First-principles data

| compound | space group | method | remark | result |
|---|---|---|---|---|
| Sn2Ca2Te3Se | P2_1/m | r2SCAN+rVV10 | - | volume of the unit cell (16 atoms) 489.4 Å³ |
| BiY6Se5 | C2/m | PET-OMat-S (machine-learned potential) | - | unit cell volume (24 atoms) 607.9 Å³ |
| Al2Ca3Sb4 | Pnnm | r2SCAN meta-GGA | - | unit-cell volume 528.5 Å³; number of atoms in the cell 18; volume per atom 29.36 Å³ |
| Sb2TeS5 | Cmcm | r2SCAN+rVV10 | - | volume of the unit cell (32 atoms) 955.8 Å³; volume per atom 29.87 Å³ |
| Ga2TlKCl8 | R-3 | r2SCAN+rVV10 | - | cell volume V (hexagonal axes, 36 atoms) 1018 Å³ |
| MnCoNiLi3O6 | C2 | BEEF-vdW | - | volume of the conventional unit cell 208.3 Å³; number of formula units Z 2; volume per atom 8.680 Å³ |
| TeCl3 | Cm | MACE-MPA-0+D3(BJ) (machine-learned potential) | - | cell volume V 522.8 Å³; number of atoms in the cell 16 |
| TcBi31As16TeS31 | Pm | r2SCAN+rVV10 | - | unit cell volume (Z = 1) 2059 Å³; volume per atom 25.74 Å³ |
| SnCdSe | R3m | SevenNet-0 (machine-learned potential) | doubtful: it relaxed to a cell whose proportions differ from the given one's by over 8% | unit cell volume (hexagonal axes) 275.6 Å³; number of atoms in the cell 9; volume per atom 30.62 Å³ |
| MnY3O6 | Cmc2_1 | PBE+U | - | unit cell volume (40 atoms) 534.8 Å³ |
| MnHfSb | Pnma | r2SCAN meta-GGA | - | volume of the unit cell 229.0 Å³; number of formula units Z 4; volume per atom 19.08 Å³ |
| Ni2La5Te2 | Cmcm | GGA-PBE | - | cell volume 1037 Å³; number of formula units Z 4; volume per atom 28.80 Å³ |
| Ga5In3As8 | R3m | PET-OMAD-S (machine-learned potential) | - | cell volume V (hexagonal axes) 1191 Å³; number of formula units Z 3 |
| In2PbI2Cl2 | C2/m | r2SCAN+rVV10 | - | cell volume (Z = 2) 486.5 Å³ |
| CuBaSi2P3 | P2_1/m | r2SCAN meta-GGA | - | cell volume 306.0 Å³; number of formula units Z 2 |
| NiBi2O6 | P4_2/mnm | r2SCAN+U | - | unit-cell volume 227.0 Å³; number of atoms in the cell 18 |